Q: What does DFT-PBEsol give for Fe3Co4 [I4/mmm]?
A: The lattice constant a is 2.794 Å, the length of lattice vector c is 19.53 Å, the mass density is 8.788 g/cc and the average nearest-neighbor distance is 2.399 Å.

Q: What does rev-vdW-DF2 give for Bi4GeTe7 [P-3m1]?
A: The lattice constant a is 4.390 Å and the length of lattice vector c is 24.063 Å.
Measurements on it find a = 4.36 Å (GeSb4Te7 type, trigonal).

Task: estimate the LAK result for Tl3VS4 [I-43m].
Answer: lattice constant a 7.791 Å
In the lab, it shows a = 7.51 Å.

Task: estimate the r2SCAN+rVV10 result for TiMo3Se2Te6 [P3m1] (-1% uniaxial strain along [1-100]).
Answer: lattice constant a 3.504 Å, length of lattice vector c 27.70 Å, mass density 7.051 g/cc, average nearest-neighbor distance 2.661 Å, shortest Ti nearest-neighbour distance 2.526 Å and maximum distance from Ti to its first-shell neighbors 2.781 Å

Q: What does DFT-r2SCAN give for Y4O3 [R-3m] (at 4 GPa)?
A: The lattice constant a is 3.422 Å, the length of lattice vector c is 33.45 Å, the mass density is 5.928 g/cc, the average nearest-neighbor distance is 2.370 Å and the avg. NN distance at the O site (6 neighbors) is 2.404 Å.

Task: estimate the DFT-r2SCAN result for In6GaBi [P4/mmm].
Answer: lattice constant a 4.852 Å, length of lattice vector c 8.933 Å, mass density 7.639 g/cc, average nearest-neighbor distance 3.252 Å, shortest Ga nearest-neighbour distance 3.205 Å and maximum distance from Ga to its first-shell neighbors 3.431 Å

Task: estimate the DFT-r2SCAN result for Ta2TiSiC4 [P3m1] (P3m1 order with 40% unlike pairs).
Answer: lattice constant a 3.289 Å, length of lattice vector c 11.04 Å, mass density 7.797 g/cc and average nearest-neighbor distance 1.992 Å

Task: estimate the vdW-DF-cx result for Heusler Co2TiSn [Fm-3m].
Answer: lattice constant a 6.016 Å
As measured, it has a = 6.077 Å (Heusler).

Task: estimate the DFT-r2SCAN result for WIr5 [Amm2] (-1.2% biaxial strain in the (100) plane).
Answer: lattice constant a 4.435 Å, b-axis length 2.725 Å, length of lattice vector c 14.18 Å, mass density 22.20 g/cc, average nearest-neighbor distance 2.705 Å and shortest W nearest-neighbour distance 2.688 Å

Task: estimate the DFT-r2SCAN result for CaYPt2 [Fm-3m].
Answer: lattice constant a 6.929 Å, mass density 10.36 g/cc, average nearest-neighbor distance 3.000 Å and shortest interatomic distance 3.000 Å

Task: estimate the DFT-r2SCAN result for Fe3Ni7 [C2/m] (+1.5% biaxial strain in the (001) plane).
Answer: lattice constant a 12.95 Å, b-axis length 3.587 Å, length of lattice vector c 4.926 Å, mass density 8.619 g/cc, average nearest-neighbor distance 2.452 Å and shortest Fe nearest-neighbour distance 2.442 Å

Q: What does DFT-r2SCAN give for FrTlI2 [R-3m]?
A: The lattice constant a is 5.267 Å, the length of lattice vector c is 26.16 Å, the mass density is 5.401 g/cc, the average nearest-neighbor distance is 3.666 Å and the average bond length from I to its 6 closest atoms is 3.748 Å.